r2SCAN gives Cd₂ZnInGaAs₂Se₂S (No. 8) a volume of the unit cell (Z = 2) of 509.4 Å³.
r2SCAN gives InGaAl₂BSb₅ (No. 8) a volume of the unit cell (20 atoms) of 558.1 Å³.
LDA gives Sr₃Ca₅ intermetallic (No. 139) a volume of the unit cell (16 atoms) of 652.2 Å³.
rVV10 predicts that C22H12N2O2S (P-1) has a volume of the unit cell of 773.5 Å³, a number of formula units Z of 2 and a volume per atom of 9.917 Å³.
r2SCAN predicts that ZnSiF₆ (zinc fluosilicate) (No. 163) has a volume of the unit cell (Z = 2) of 171.4 Å³.
PBE gives the titanium gallium antimonide Ti₆GaSb (No. 187) a volume of the unit cell (8 atoms) of 137.0 Å³ and a volume per atom of 17.12 Å³.
PET-OMAD-S (machine-learned potential) predicts that NbPt₅Pd₂ intermetallic (No. 139) has a volume of the unit cell of 241.3 Å³ and a number of atoms in the cell of 16.
vdW-DF2 predicts that RhNiGe (F-43m) has a volume of the unit cell (12 atoms) of 192.7 Å³.
r2SCAN gives cubic perovskite potassium metaniobate a volume of the unit cell (Z = 1) of 63.80 Å³.
PBE predicts that BaNCSCl (No. 11) has a volume of the unit cell (Z = 2) of 242.7 Å³.
HSE06 gives the calcium magnesium rhodium nitride CaMgRh₂N₂ (No. 69) a volume of the unit cell of 691.1 Å³ and a number of formula units Z of 8.
r2SCAN gives the magnesium iridium aluminum boride MgIr₅Al₂B₂ (No. 65) a volume of the unit cell (Z = 2) of 262.8 Å³.
r2SCAN+D3(BJ)+SOC gives the titanium molybdenum nitride TiMoN₂ (No. 187) a volume of the unit cell of 38.38 Å³ and a number of atoms in the cell of 4.
r2SCAN predicts that Ca2Pt7ZnP3 (I-4m2) has a volume of the unit cell of 432.9 Å³ and a number of formula units Z of 2.
PET-OMat-S (machine-learned potential) gives SrCuZn intermetallic (No. 189) a volume of the unit cell (Z = 3) of 204.2 Å³ and a volume per atom of 22.69 Å³.
r2SCAN+rVV10 gives CdAlSbTe (No. 9) a volume of the unit cell of 506.9 Å³ and a number of formula units Z of 4.